Simulation summary

HSE12s predicts that ThCr2Si2-type Co$_{2}$SrSi$_{2}$ has a D(E) averaged from about 0.2 eV below to about 0.2 eV above E$_{F}$ of 0.205 states/eV per atom.

DFT-r2SCAN gives MgAu2 in C2/m an absorption cross section per unit volume of a small sphere in water from 400 to 700 nm of 21 μm²/μm³ and an absorption cross section per unit volume of a small sphere in water from 700 to 1350 nm of 2.3 μm²/μm³.

DFT-r2SCAN predicts that Ca3WO6 in R-3 (at 600 K) has a size of cubic forces relative to harmonic forces in per cent for classical thermal motion of 22, a percentage contribution of four-phonon processes to the scattering of heat-carrying phonons of 6 and a tunnelling contribution as a percentage of thermal conductivity of 19.

r²SCAN+rVV10 with HSE06 band edges gives a Re(0001)/Sr-terminated orthorhombic perovskite-structured SrSnO$_{3}$(010) stack an n-type barrier height of 0.04 eV.

DFT-r2SCAN predicts that MgAg2 in Cmcm has an electric field gradient V$_{zz}$ at Mg of -0.06 ×10²¹ V/m², an electric field gradient asymmetry η at the magnesium nucleus of 0.27, an unsigned quadrupole coupling constant (QCC) of Mg of 0.287 MHz and a highest Mg NQR frequency of 0.085 MHz.

r²SCAN+rVV10 shifted to the HSE06 gap gives Cs2HgSeBr6 in I4/mmm a calculated absorption threshold measured from the band-gap energy of 0.08 eV, a photon energy at which the direct absorption coefficient reaches 10 μm⁻¹ of 1.99 eV and an ideal PCE at 0.5 μm absorber thickness (direct transitions only) of 23.0 %.

DFT-HSE06 gives Cu2GeSe2S in Imm2 a calculated VBM–CBM gap of 0.0 eV.

DFT-HSE06 gives trigonal TcFeAcO$_{6}$ in P312 a calculated lowest direct bandgap of 1.40 eV.

DFT-r2SCAN gives tetragonal Ni$_{4}$Zr$_{2}$HfSb$_{4}$ in I$\bar{4}$2m (at T = 600 K) a phonon thermal conductivity of 3.9 W/m·K, a lattice thermal conductivity κ$_{l}$ in the absence of isotopic disorder of 3.9 W/m·K, a κ$_{lat}$ (grain size 100 nm) of 2.8 W/m·K, a lattice contribution to the thermal diffusivity of 1.9 mm²/s, a constant-volume heat capacity of 2.04 MJ/(m³ K) and a heat-capacity-weighted anharmonic linewidth-to-frequency ratio in percent of 1.4.

DFT-HSE06 gives monoclinic LaCs$_{3}$F$_{7}$ in Cm a max abs(m) in F atomic spheres of 0.55 μ_B.

r²SCAN+rVV10 gives TiSnTe4 in P3m1 (+1.5% biaxial strain in the (0001) plane) a strain along the (0001) plane normal of -1.875 %.

DFT-HSE06 predicts that Ag2BiGaS4 in I-4 (on the lattice of Ag2BiGaSe4) has a lowest zone-center optical phonon frequency (negative if imaginary) of 29.78 cm^-1.

r²SCAN+rVV10 gives triclinic C$_{10}$H$_{18}$N$_{2}$O$_{7}$Zn in P$\bar{1}$ a second-order elastic constant C$_{44}$ of 5.5 GPa, a second-order elastic constant C$_{55}$ of 8.6 GPa, a second-order elastic constant C$_{66}$ of 10.0 GPa, a second-order elastic constant C$_{14}$ of 2.4 GPa, a second-order elastic constant C$_{15}$ of 7.5 GPa and a second-order elastic constant C$_{16}$ of 1.7 GPa.

AK13 gives tetragonal ordered CaGe$_{0.5}$Si$_{0.5}$N$_{2}$ in I$\bar{4}$ an average electron effective mass of 2.18 m_0.

r²SCAN+rVV10 gives triclinic MoO$_{3}$·H$_{2}$O an energy separation between the two highest valence bands of 0.02 eV.

DFT-r2SCAN predicts that Ra2PoF8 in Imm2 has a hull distance of 2 meV atom⁻¹, a cohesive energy of 4.45 eV atom⁻¹, a mass per unit volume of 7.61 g/cm³ and a formation energy with SOC of -3.268 eV atom⁻¹.